Simulation summary

## ZnAl₂Te₄(100) on top of Si(100), coincidence cell 2
r²SCAN+rVV10 with HSE06 band edges results
ΔEv (film relative to the substrate): -0.502 eV
ΔEc (film relative to the substrate): 0.578 eV

## YN(100) on top of KZnF₃(100)
r²SCAN+rVV10 with HSE06 band edges results
ΔEv (film relative to the substrate): 3.24 eV
ΔEc (film relative to the substrate): -2.08 eV

## Pnna GeAsSe(001) on R-3c Ga2O3(01-12)
r²SCAN+rVV10 with HSE06 band edges results
ΔEv (film relative to the substrate): 1.15 eV
ΔEc (film relative to the substrate): -1.21 eV

## F-43m AlP(110) on Pbcm PbO(100)
r²SCAN+rVV10 with HSE06 band edges results
ΔEv (film relative to the substrate): -0.523 eV
ΔEc (film relative to the substrate): -1.16 eV

## LaN(100) on top of Ba₃TiS₅(001)
r²SCAN+rVV10 with HSE06 band edges results
ΔEv (film relative to the substrate): 0.17 eV
ΔEc (film relative to the substrate): -1.40 eV

## P42/mnm MgF2(101) on P63/mmc WS2(0001)
r²SCAN+rVV10 with HSE06 band edges results
ΔEv (film relative to the substrate): -4.88 eV
ΔEc (film relative to the substrate): 3.25 eV

## F-43m AlP(110) on R-3 MnTiO3(01-12)
r²SCAN+rVV10 with HSE06 band edges results
ΔEv (film relative to the substrate): 1.10 eV
ΔEc (film relative to the substrate): 0.00566 eV

## RbHoS₂(112̄0) on top of GeSe(100), coincidence cell 2
r²SCAN+rVV10 with HSE06 band edges results
remark: 4f levels left out
ΔEv (film relative to the substrate): -1.14 eV
ΔEc (film relative to the substrate): 0.684 eV

## Pnma LaCrO3(100) on Fd-3m Ge(110)
r²SCAN+rVV10 with HSE06 band edges results
ΔEv (film relative to the substrate): -2.84 eV
ΔEc (film relative to the substrate): 0.892 eV

## Gd₂Ti₂O₇(110) on top of Lu₂Ti₂O₇(110)
r²SCAN+rVV10 with HSE06 band edges results
remark: 4f levels left out
ΔEv (film relative to the substrate): -0.14 eV
ΔEc (film relative to the substrate): 0.08 eV

## GeSe(100) on top of hexagonal BN(0001)
r²SCAN+rVV10 with HSE06 band edges results
ΔEv (film relative to the substrate): 1.89 eV
ΔEc (film relative to the substrate): -2.30 eV

## Te₂SO₇(010) on top of La₂SiO₅(010)
r²SCAN+rVV10 with HSE06 band edges results
ΔEv (film relative to the substrate): -2.89 eV
ΔEc (film relative to the substrate): -4.31 eV